At the DFT-r2SCAN level, trigonal YCuSe2 in P3m1, no. 156 shows a modulus of rigidity of 31.0 GPa, a Young modulus of 80.7 GPa, a Poisson's coefficient ν of 0.30, a ρ_calc of 5.58 g/cm^3, a bulk modulus −V(∂P/∂V) of 67.8 GPa and an AU of 0.68. In the lab, YCuSe2 (trigonal, P-3) shows a density of 5.57 g/cm³ (X-ray).

At the r2SCAN+rVV10 level, rhombohedral SnS in R3m, no. 160 shows a Sn 5s orbital occupancy per atom of 1.9, a DOS-weighted average of E − E_VBM over occupied Sn 5s states of -6.15 eV, a Sn 5p orbital occupancy per atom of 1.7, a S 3p orbital occupancy per atom of 4.6 and a DOS-weighted average of E − E_VBM over occupied S 3p states of -3.92 eV.

At the r2SCAN+rVV10 level, the (001) face of orthorhombic AgNTe2 in Cmmm, no. 65 (outermost layer N, subsurface Te and, on the other side, outermost layer Te, subsurface Ag) shows a mean surface energy γ of 0.065 J m⁻², a work of cleavage of 8.2 meV/Å² and a mean direction-averaged surface stress (tensile positive) of 0.1 N/m.

At the DFT-r2SCAN level, tetragonal Rh5Sn7 in I4mm, no. 107 shows a C11 of 214 GPa, a C12 of 104 GPa, a C13 of 87.3 GPa, a C33 of 207 GPa, a C44 of 53.8 GPa and a C66 of 81.5 GPa.

According to DFT-r2SCAN, rhombohedral NiRh3B3 in R-3, no. 148 has a Ni 3d orbital occupancy per atom of 8.8, an EF-referenced center of mass of the occupied Ni 3d partial DOS of -2.56 eV, a Rh 4d orbital occupancy per atom of 8.1, an EF-referenced center of mass of the occupied Rh 4d partial DOS of -3.44 eV, a B 2p orbital occupancy per atom of 2.4 and an EF-referenced center of mass of the occupied B 2p partial DOS of -5.27 eV.

At the r2SCAN+rVV10 level, triclinic KSbSeS in P-1, no. 2 shows a me* at 7° from a of 0.15 mₑ, an electron effective mass me* (18° off the b-axis) of 1.3 mₑ and an effective electron mass at 19° to the ab-plane normal of 5.2 mₑ.

According to PET-OMAD-S (machine-learned potential), trigonal BeHg2ZnS4 in P3m1, no. 156 has a lowest zone-centre optic mode frequency (negative when imaginary) of 20.25 cm⁻¹.

At the r2SCAN+D3(BJ)-ATM level, rhombohedral ordered K0.5Na0.5NbO3 in R3m, no. 160 (remark: without LO-TO splitting) shows a top zone-centre optical mode of 931 cm⁻¹.

At the DFT-HSE06 level, cubic ordered In0.75Al0.25Sb in P-43m, no. 215 shows a calculated direct band gap of 0.84 eV and a bandgap calculated with spin–orbit coupling (SOC) of 0.60 eV.

At the r2SCAN+rVV10 level, P-6m2 NbN(10-10) on R3m InGaZnO4(11-20) shows a shortest interatomic distance across the interface of 1.87 angstrom and an interface dipole Δ of 0.817 eV.

According to r2SCAN+rVV10, tetragonal Rb2TlInSe4 in I-4, no. 82 has a mean Bader basin volume V_Bader of Rb of 29.7 Å^3, a mean Bader basin volume V_Bader of Tl of 26.5 Å^3, a mean Bader basin volume V_Bader of In of 21.6 Å^3 and a mean Bader basin volume V_Bader of Se of 40.2 Å^3.

According to DFT-r2SCAN, orthorhombic Zr4Co3Ir in Pmmm, no. 47 has a modulus of rigidity of 64.5 GPa, a Young modulus of 169 GPa, a Poisson's coefficient ν of 0.31, a ρ_calc of 9.00 g/cm^3, a bulk modulus −V(∂P/∂V) of 151 GPa and an AU of 0.05.